DFT results

PET-OMat-S (machine-learned potential) predicts that Nb2AsP (Imm2) has a unit cell volume (8 atoms) of 136.1 Å³.

MACE-MPA-0 (machine-learned potential) predicts that Ge3N4 (P31c) has a unit cell volume of 359.3 Å³ and a number of atoms in the cell of 28.